First-principles data

According to HSE, HgN₄H₈Cl₂ in C2/m, #12 has a theoretical min. direct gap of 4.603 eV and a median energy of optical excitations of 11.03 eV.
According to r²SCAN, CaSc₂Ag₃ in P4/mmm, #123 has an optical absorption per unit volume of a small spherical particle in water between 400 and 700 nm of 33 μm²/μm³ and an optical absorption per unit volume of a small spherical particle in water between 700 and 1350 nm of 8.6 μm²/μm³.
According to GGA-PBEsol, Li₂SiS₃ in Cc, #9 has a ρ_calc of 1.975 g/cm^3, an average nearest-neighbor distance of 2.206 angstrom, an a-axis lattice constant of 6.438 angstrom, a b-axis lattice constant of 11.96 angstrom, a unit cell dimension c of 6.186 angstrom and a β angle of the conventional unit cell of 102.7 °. Experiment gives Li2SiS3 (equilibrium orthorhombic, Cmc21) a density of 1.97 g/cm³ (calculated from lattice parameters).
According to r²SCAN+rVV10, Cs₂RbSr₂Br₇ in I4/mmm, #139 has a ⟨q_Bader⟩(Cs) of 0.87 e, a ⟨q_Bader⟩(Rb) of 0.91 e, a ⟨q_Bader⟩(Sr) of 1.56 e and a ⟨q_Bader⟩(Br) of -0.82 e.
At the r²SCAN level, LiAgAu₂Ti₂O₆ in Ama2, #40 (remark: no self-trapped carrier was found) shows a self-trapping energy EST for electrons of 0.00 eV.
According to r²SCAN, LaNi₂B₂C (lanthanum nickel borocarbide) in I4/mmm, #139 has a λep of 0.32, a relative contribution of the three lowest phonon branches to λ of 28 %, a superconducting transition temperature of 0.00 K, a Tc^aniso of 0.15 K, an electronic heat capacity coefficient renormalised by electron-phonon coupling of 6.5 mJ/(K² mol of formula units) and a total DOS at the Fermi level (both spins) of 0.35 per eV per atom.
At the r²SCAN level, Co3AgCu4In4 in P3m1 shows a magnetic moment of 0.4 μB/atom.
According to r²SCAN, the (001) surface plane of Sc₃CuO in Cmcm, #63 (a half layer of O termination above Sc) has a direction-averaged surface stress (tensile positive) of -0.7 N/m.
At the r²SCAN+rVV10 with HSE06 band edges level, cubic Pd₁₆S₇(110)/monoclinic ZrSe₃(001) (remark: this method failed a lab check: a barrier's change between two metals on one substrate) shows an electron injection barrier of 0.30 eV and a hole injection barrier of 0.65 eV.
According to GGA-PBEsol, HfRuIrAl in F-43m, #216 has a G_Hill of 124.7 GPa, an E_Hill of 317.6 GPa, an elastic stiffness constant C11 of 404.5 GPa, an elastic stiffness constant C12 of 149.1 GPa, an elastic stiffness constant C44 of 122.7 GPa and a Poisson's ratio (Voigt–Reuss–Hill average) of 0.274.
According to r²SCAN, LiHfRhPb in F-43m, #216 has a volume of 17 Å³/atom.
According to r²SCAN, HfCo₄Zn in F-43m, #216 has an unscreened plasma energy of the conduction electrons of 3.79 eV, a lowest plasmon frequency of 16.11 eV, a localised surface plasmon Q factor (−ε1/ε2) for 633 nm light of 0.20, a total solar absorptance of an opaque surface of 37 %, a daylight transmission at 10 nm thickness of 23 % and a mean interband ε″ (800–2500 nm) of 56.